Gd9Bi5O5 in P4/n by DFT (r2SCAN) -> modulus of the Gd atomic spin moment with SO coupling 6.85 μB
NpSnF6 in Fm-3m by DFT (r2SCAN) -> modulus of the Np atomic spin moment with SO coupling 2.47 μB
K2USi6O15 in C2/c by r2SCAN+U -> modulus of the U atomic spin moment with SO coupling 1.57 μB, total spin moment (SOC included) 1.89 μB per formula unit
Ti2Pd5Au in Pbam by DFT (r2SCAN) -> modulus of the Ti atomic spin moment with SO coupling 0.59 μB
HfCoIr in Imma by DFT (r2SCAN) -> modulus of the Co atomic spin moment with SO coupling 1.71 μB, modulus of the Ir atomic spin moment with SO coupling 0.22 μB, total spin moment (SOC included) 1.78 μB per formula unit
Mg3ReN4 in Pmn21 by DFT (r2SCAN) -> modulus of the Re atomic spin moment with SO coupling 0.36 μB, total spin moment (SOC included) 0.97 μB per formula unit
GdTeBr in Pmmn by r2SCAN+rVV10 -> modulus of the Gd atomic spin moment with SO coupling 6.96 μB
Mg14MnSn in Amm2 by DFT (r2SCAN) -> modulus of the Mn atomic spin moment with SO coupling 4.26 μB
CrHfTiO6 in P42nm by r2SCAN+U -> modulus of the Cr atomic spin moment with SO coupling 1.77 μB, total spin moment (SOC included) 2.00 μB per formula unit
UCuSb2 in P21/m by DFT (r2SCAN) -> modulus of the U atomic spin moment with SO coupling 2.40 μB, total spin moment (SOC included) 2.52 μB per formula unit
TlWBr6 in C2/c by r2SCAN+U+rVV10 -> modulus of the W atomic spin moment with SO coupling 0.74 μB
CrSnTe3 in R-3 by r2SCAN+rVV10 -> modulus of the Cr atomic spin moment with SO coupling 3.07 μB, modulus of the Te atomic spin moment with SO coupling 0.15 μB, total spin moment (SOC included) 2.54 μB per formula unit
Ni5Pt6 in P2/m by DFT (r2SCAN) -> modulus of the Pt atomic spin moment with SO coupling 0.38 μB, total spin moment (SOC included) 6.72 μB per formula unit
KPuSnTe3 in P21/m by r2SCAN+rVV10 -> modulus of the Pu atomic spin moment with SO coupling 4.78 μB, total spin moment (SOC included) 4.87 μB per formula unit
VMnCoPt in Pmmm by DFT (r2SCAN) -> modulus of the V atomic spin moment with SO coupling 1.86 μB, modulus of the Mn atomic spin moment with SO coupling 3.44 μB, modulus of the Co atomic spin moment with SO coupling 1.55 μB, total spin moment (SOC included) 2.81 μB per formula unit
Rb2CuICl3 in Aea2 by r2SCAN+U+rVV10 -> modulus of the Cu atomic spin moment with SO coupling 0.52 μB
RbPu(SO4)2 in P2/c by r2SCAN+U -> modulus of the Pu atomic spin moment with SO coupling 4.34 μB
ytterbium dodecaboride in Fm-3m by DFT (r2SCAN) -> modulus of the Yb atomic spin moment with SO coupling 0.14 μB
MnTaS4 in P2/m by r2SCAN+rVV10 -> modulus of the Mn atomic spin moment with SO coupling 3.53 μB, total spin moment (SOC included) 3.87 μB per formula unit
NaBiMoReO8 in I-4 by r2SCAN+U -> modulus of the Re atomic spin moment with SO coupling 0.25 μB
TiSb in P63/mmc by DFT (r2SCAN) -> modulus of the Ti atomic spin moment with SO coupling 0.57 μB
NiPtZn2 in Fm-3m by DFT (r2SCAN) -> modulus of the Ni atomic spin moment with SO coupling 0.35 μB, total spin moment (SOC included) 0.38 μB per formula unit
NaAmBO3 in C2/m by DFT (r2SCAN) -> modulus of the Am atomic spin moment with SO coupling 6.12 μB, total spin moment (SOC included) 6.86 μB per formula unit
chromium tantalate in Cmmm by r2SCAN+U -> modulus of the Cr atomic spin moment with SO coupling 2.45 μB